Formula, Theory, Remark, Surface energy γ [J m-2]
hexagonal copper(II) selenide(11-21), r²SCAN, perhaps lowered by a distortion, 0.39